Simulation summary

F4FeZn (space group Cmmm) by r2SCAN+U and HSE06 → highest polar longitudinal frequency 538 cm-1
Ga2InPd2Sr (space group P-3m1) by r2SCAN meta-GGA → width of hyperbolic range 0.27 eV, mean interband ε2 from 800 to 2500 nm 26
Cu2Ge2Tm (space group I4/mmm) by r2SCAN meta-GGA → unscreened plasma energy of free electrons 4.74 eV, least unscreened plasma energy over polarisations 4.31 eV, lowest plasmon 16.56 eV, interband onset 0.37 eV, plasmonic quality −ε1/ε2 at 633 nm 0.12, sunlight absorbed by an opaque piece 44 %
Cu3O4Sn (space group Cm) by r2SCAN meta-GGA → states at Fermi level with spin-orbit coupling 0.24 per eV per atom
F22Nb2RaXe5 (space group Fmmm) by r2SCAN meta-GGA → energy above hull 0.0 meV/atom, cohesive energy 3.22 eV/atom, density 4.13 g/cm³, formation energy with spin-orbit coupling -2.105 eV/atom
C6Si5Sn (space group C222) by RS-DDH → calculated band gap 2.25 eV
FeF4 (space group P212121) by r2SCAN+U → mean spins with what they induce (Fe) 4 μB
Ge2InYb2 (space group P4/mbm) by r2SCAN meta-GGA → unscreened plasma energy of free electrons 2.80 eV, least unscreened plasma energy over polarisations 2.52 eV, lowest plasmon 13.59 eV, sunlight absorbed by an opaque piece 45 %, daylight through a 10 nm film 23 %, width of hyperbolic range 0.00 eV
AgNb3S8V (space group R3m) by r2SCAN+rVV10 → formation energy -1.09 eV per atom
Cu2CdTiS4 (space group I-42m), -1.5% uniaxial strain along [100] by r2SCAN meta-GGA → lowest optical phonon at the zone centre (negative if imaginary) 60.94 cm⁻¹
amorphous Ag20Ga19Ge27Se34 (at.%) by r2SCAN+rVV10 (remark: a learned potential made the glass) → density 5.90 g/cm³
GaMgPt2 (space group I4/mmm) by HSE06 hybrid DFT → lowest optical phonon at the zone centre (negative if imaginary) 63.78 cm⁻¹
SrNiRu2O8 (space group C2/m) by r2SCAN+U → elastic constant (C44) 36.9 GPa, elastic constant (C55) 26.5 GPa, elastic constant (C66) 10.8 GPa, elastic constant (C15) -20.2 GPa, elastic constant (C25) -4.9 GPa, elastic constant (C35) -8.0 GPa
Pt3SbZn2 (space group P-3m1) by SevenNet-l3i5 (machine-learned potential) → lowest optical phonon at the zone centre (negative if imaginary) 64.91 cm⁻¹
RuCuZn2 (space group P4/mmm) by DFT (PBEsol) → elastic constant C13 162.9 GPa, elastic constant C33 209.5 GPa, elastic constant C44 128.5 GPa, Drude plasma energy (mean over directions) 4.871 eV, Drude plasma energy (in the basal plane) 5.132 eV, Drude plasma energy (along c) 4.303 eV
PtS2 (space group R-3m) by r2SCAN and r2SCAN+rVV10 → static dielectric constant 12.1
ordered Ba0.5Ca0.5TcO4 (space group P-3m1) by HSE06 hybrid DFT → calculated band gap 1.69 eV
Ga2Pd2YZn (space group P-3m1) by r2SCAN meta-GGA → field gradient Vzz (Y) -0.43 ×10²¹ V/m², field gradient's asymmetry (Y) 0.00, field gradient Vzz (Zn) 4.15 ×10²¹ V/m², field gradient's asymmetry (Zn) 0.00, quadrupole coupling size (Zn) 12.2 MHz, highest NQR line (Zn) 3.67 MHz
CsTbSiS4 (space group P212121) by HSE06 hybrid DFT (remark: 4f levels left out) → calculated least direct gap 3.92 eV
CsNbS3 (space group P2_1/m) by r2SCAN+rVV10 → formation energy -1.33 eV per atom
Ca2Co3Au (space group R-3m), -1% biaxial strain in the (10-10) plane by CHGNet 0.3.0 (machine-learned potential) → energy relative to the unstrained cell 1.336 meV/atom, mean in-plane stress, positive in tension -1.270 GPa
IrTi (space group P4/mmm), +1.6% [110] uniaxial strain by SevenNet-0 (machine-learned potential) → energy relative to the unstrained cell 1.303 meV/atom, uniaxial stress, positive in tension 1.709 GPa
Rb2PaSb2S6 (space group C2/m) by r2SCAN+rVV10 → site moments (Pa) 0.92 μB
BaK6O4 (space group P6_3mc) by r2SCAN+SOC → valence spin splitting 0.00 meV, conduction spin splitting 0.00 meV
Bi3ClO4 (space group C2/c) by DFT-LDA → calculated least direct gap 1.44 eV
BO9Tb3W (space group P6_3), hole trapped by its own lattice distortion by r2SCAN meta-GGA → trapping energy 0.75 eV, level above valence band 2.31 eV, distortion energy 1.56 eV
F6InTa(110) surface (space group Fm-3m), terminated by 2 F, with InTaF2 beneath, from the bulk band edges by r2SCAN meta-GGA → surface ionization energy 7.50 eV
AuLa2Si2 (space group C2/m) by r2SCAN meta-GGA → resistivity times mean free path along worst axis 51.7 ×10⁻¹⁶ Ω m²
MgTa (space group P4/mmm) by r2SCAN meta-GGA → magnetic moment 0.00 μB per atom
2H-CuGaO2 by HSE06 hybrid DFT → formation energy -1.43 eV per atom
CaTaO3 (space group P4/mbm) by HSE06 hybrid DFT → calculated band gap 0.00 eV
Fe7H3Nb2Ta4 (space group R32), double counting: fixed, bands: r2scan, kelvin: 600 by r2SCAN+DMFT at 600 K with a fixed double counting, paramagnetic → paramagnet's gap by DMFT 0.0 eV, paramagnet's largest lasting local moment along one axis by DMFT 0.94 μB